{"compound": "cubic CaSc2O4 (calcium scandate)", "space_group": "Fd-3m", "method": "PET-MAD-S 1.6 (machine-learned potential)", "Hill shear modulus [GPa]": 53.88, "polycrystalline Young's modulus (Hill) [GPa]": 142.9, "elastic stiffness coefficient c11 [GPa]": 177.9, "elastic stiffness coefficient c12 [GPa]": 117.0, "elastic stiffness coefficient c44 [GPa]": 78.86, "isotropic Poisson ratio (VRH)": 0.327}
{"compound": "orthorhombic HfGeTe4", "space_group": "Cmc21", "method": "r2SCAN+rVV10 and r2SCAN", "strongest IR peak position [cm⁻¹]": 177, "intensity of the strongest IR band [km/mol]": 170, "IR intensity summed over all modes [km/mol]": 611, "wavenumber of the highest-lying longitudinal polar phonon [cm⁻¹]": 230}
{"compound": "monoclinic InNi2Cd3O6", "space_group": "C2/m", "method": "r²SCAN", "bulk modulus K [GPa]": 163}
{"compound": "tetragonal ZnCo2V", "space_group": "P4/mmm", "method": "r²SCAN", "distance between the nearest vanadium and cobalt atoms [angstrom]": 2.44, "distance between the nearest cobalt and zinc atoms [angstrom]": 2.53}
{"compound": "orthorhombic CoFeTi4", "space_group": "Cmmm", "method": "r²SCAN", "elastic stiffness constant C44 [GPa]": 73.1, "elastic stiffness constant C55 [GPa]": 96.4, "elastic stiffness constant C66 [GPa]": 72.3}
{"compound": "cubic InRe8Ce8Ca7H48", "space_group": "F-43m", "method": "r²SCAN", "enthalpy of formation [eV/atom]": -0.57}
{"compound": "monoclinic Rb4GeO4", "space_group": "P21/c", "method": "HSE", "calculated band gap [eV]": 4.21}
{"compound": "orthorhombic GaScN2", "space_group": "Pmc21", "method": "PBEsol, with the gap widened to HSE06's", "high-frequency dielectric constant with the band gap corrected to the HSE06 value": 5.6, "static permittivity ε_s (HSE06-corrected band gap)": 12.3}
{"compound": "tetragonal VMoO5 (vanadyl molybdate)", "space_group": "P4/n", "method": "r2SCAN+U+rVV10 (on a learned potential's structures, which DFT didn't relax again where its forces were small, with any size correction from that potential's own relaxations)", "diffusion barrier of interstitial copper along the most favourable path [eV]": 0.5}
{"compound": "hexagonal SnNi3", "space_group": "P63/mmc", "system": "(10-10) surface, treated as non-magnetic", "method": "GGA-PBEsol", "WF [eV]": 4.52}
{"compound": "monoclinic VS3", "space_group": "P21/m", "method": "r2SCAN+rVV10 and PBEsol+U", "electronic dielectric constant": 11.6, "ionic permittivity": 0.70, "optical refractive index": 3.41, "Δn": 1.042, "normal-incidence reflectance below the band gap": 0.299, "electronic polarizability volume [Å³ per formula unit]": 13.3}
{"compound": "triclinic GaAl2Zn3Au3Zr3", "space_group": "P-1", "method": "PET-OMat-S (machine-learned potential)", "cell volume per atom [Å3/atom]": 17.7}